compound & space group & functional & result \\
\hline
KAg2PS4 & I-42m & WC & volume of the unit cell (16 atoms) 351.8 Å³ \\
MgZnCdSnSe$_{4}$ & I$\bar{4}$ & r2SCAN meta-GGA & unit cell volume 458.3 Å³; number of atoms in the cell 16 \\
Ba$_{2}$MoZnN & P4/mmm & DFT (PBEsol) & unit-cell volume 126.8 Å³; number of atoms in the cell 5; volume per atom 25.36 Å³ \\
Mn5AsTe4 & R-3m & r2SCAN meta-GGA & cell volume V (hexagonal axes) 687.9 Å³; number of atoms in the cell 30 \\